HSEsol run on InZr2N2 [P4/nmm] finished: total spin moment per formula unit = 0.00 μB
HSE06 run on CaReN3 [C2/c] finished: magnetic moment per formula unit = 0.00 μB
r2SCANh run on As1 Ge4 P15 Si4 Zn8 [P1, triclinic] finished: total spin moment = 0.00 μB/formula unit
r2SCAN run on Sc2MgZr3 [Cmcm] finished: net magnetic moment = 1.5 μB per formula unit
r2SCAN run on MnRhAs [P-62m] finished: total magnetic moment per formula unit = 0.00 μB
HSE06 run on Mg3Se2S [Cmc21] finished: net magnetic moment = 0.00 μB/formula unit
v2-sregTM run on Co1 Ir1 Ru4 Si2 [P-4m2, tetragonal] (remark: another spin order may be lower) finished: net magnetic moment = 1.73 μB per formula unit
PBE run on Cu3 Hf1 Li1 Se4 [P-43m, cubic] finished: magnetic moment per formula unit = 0.00 μB